Crystal & Functional & W_sep [J/m²] & Minimum distance across the interface d_min [Å] & Contact potential difference Φ(film) − Φ(substrate) [eV] \\
\hline
Cmcm ZrSi(001) on P63/mmc Ru(0001) & r2SCAN+rVV10 & 4.05 & 2.35 & -1.49 \\